Computed values

Calculations on monoclinic Au2Sr2Zn3 (C2/m, No. 12) with DFT (r2SCAN) yield an interband ε2 (3 eV) of 5.6 and an interband ε2 (5 eV) of 3.7.

With DFT (r2SCAN), we obtain for rhombohedral Ir3Zr4 (R-3m, No. 166) an interband ε2 (3 eV) of 12 and an interband ε2 (5 eV) of 15.